Computed values

* amorphous 53ZnO·30SnO2·17SiO2: r2SCAN+rVV10 (remark: a learned potential made the glass) electronic dielectric constant 3.75, static dielectric constant 12.4
* a-Si38C27H35 (2.136 g/cm3): r2SCAN+rVV10 (remark: a learned potential made the glass; the alloy has partly unmixed) electronic dielectric constant 5.67, static dielectric constant 8.38
* a-Al0.49Si0.28Hf0.23O0.823N0.621: r2SCAN+rVV10 (remark: a learned potential made the glass) electronic dielectric constant 3.92, static dielectric constant 12.6
* amorphous 58Bi2O3·42Nb2O5: r2SCAN+rVV10 (remark: a learned potential made the glass) electronic dielectric constant 4.95, static dielectric constant 32.6
* amorphous 74ZnO·26GeO2: r2SCAN+rVV10 (remark: a learned potential made the glass) electronic dielectric constant 3.75, static dielectric constant 11.5
* a-Ge12As30Te26S32: r2SCAN+rVV10 (remark: a learned potential made the glass) electronic dielectric constant 10.0, static dielectric constant 15.6
* amorphous Zn46In26Si15Ga13 oxide: r2SCAN+rVV10 (remark: a learned potential made the glass) electronic dielectric constant 3.74, static dielectric constant 12.7
* amorphous 44.3SrO·19.8Al2O3·35.9SiO2: r2SCAN+rVV10 (remark: a learned potential made the glass) electronic dielectric constant 2.64, static dielectric constant 8.44
* amorphous 72SiO2·17.7B2O3·4.3Al2O3·6.1BaO: r2SCAN+rVV10 (remark: a learned potential made the glass) electronic dielectric constant 2.19, static dielectric constant 4.67
* amorphous Nb69Ti31 oxide: r2SCAN+rVV10 (remark: a learned potential made the glass) electronic dielectric constant 4.84, static dielectric constant 28.1
* amorphous 28.2B2O3·50SiO2·21.8CaO: r2SCAN+rVV10 (remark: a learned potential made the glass) electronic dielectric constant 2.37, static dielectric constant 5.44
* amorphous 34.2Ta2O5·33.6BaO·22.8SiO2·9.4ZrO2: r2SCAN+rVV10 (remark: a learned potential made the glass) electronic dielectric constant 3.58, static dielectric constant 15.5
* amorphous Al50Y50 oxynitride with 29% N: r2SCAN+rVV10 (remark: a learned potential made the glass) electronic dielectric constant 3.94, static dielectric constant 14.3
* amorphous 78.6In2O3·21.4SiO2: r2SCAN+rVV10 (remark: a learned potential made the glass) electronic dielectric constant 4.16, static dielectric constant 15.2
* a-Si0.58Y0.37Al0.05O0.822N0.646: r2SCAN+rVV10 (remark: a learned potential made the glass) electronic dielectric constant 3.77, static dielectric constant 13.0
* amorphous 45Ga2O3·21.7In2O3·33.3ZnO: r2SCAN+rVV10 (remark: a learned potential made the glass) electronic dielectric constant 3.90, static dielectric constant 12.9